DFT results

HfZrSbAs (space group P6_3mc, No. 186) by r²SCAN → magnitude of the Zr quadrupole coupling constant 9.55 MHz, highest Zr NQR frequency 2.86 MHz, main component Vzz of the EFG tensor at Sb -3.28 ×10²¹ V/m², asymmetry parameter of the electric field gradient at Sb 0.00, magnitude of the Sb quadrupole coupling constant 43.1 MHz, highest Sb NQR frequency 12.9 MHz
CaIrZnGa (space group C2/m, No. 12) by r²SCAN → magnitude of the Zn quadrupole coupling constant 25.8 MHz, highest Zn NQR frequency 7.42 MHz, main component Vzz of the EFG tensor at Ga -4.88 ×10²¹ V/m², asymmetry parameter of the electric field gradient at Ga 0.58, magnitude of the Ga quadrupole coupling constant 20.2 MHz, highest Ga NQR frequency 10.6 MHz
NaAu2Sb2 (space group C2/m) by r2SCAN+rVV10 → magnitude of the Sb quadrupole coupling constant 169 MHz, highest Sb NQR frequency 48.3 MHz
BiGaO3 (space group P21/c) by r²SCAN → magnitude of the Ga quadrupole coupling constant 32.7 MHz, highest Ga NQR frequency 16.6 MHz
C17H15CuNO4 (space group P-1, No. 2) by r2SCAN+rVV10 → magnitude of the Cu quadrupole coupling constant 96.0 MHz, highest Cu NQR frequency 48.0 MHz
CaLa3Bi2 (space group P-4m2, No. 115) by r2SCAN+rVV10 → magnitude of the Bi quadrupole coupling constant 56.9 MHz, highest Bi NQR frequency 9.02 MHz
Zr2Mn3Al (space group P6_3/mmc, No. 194) by r²SCAN → magnitude of the Mn quadrupole coupling constant 22.1 MHz, highest Mn NQR frequency 6.42 MHz, main component Vzz of the EFG tensor at Al -0.81 ×10²¹ V/m², asymmetry parameter of the electric field gradient at Al 0.11, magnitude of the Al quadrupole coupling constant 2.88 MHz, highest Al NQR frequency 0.863 MHz
GdSI (space group Pmmn, No. 59) by r2SCAN+rVV10 → magnitude of the S quadrupole coupling constant 0.607 MHz, highest S NQR frequency 0.343 MHz, main component Vzz of the EFG tensor at I -10.0 ×10²¹ V/m², asymmetry parameter of the electric field gradient at I 0.22, magnitude of the I quadrupole coupling constant 167 MHz, highest I NQR frequency 49.6 MHz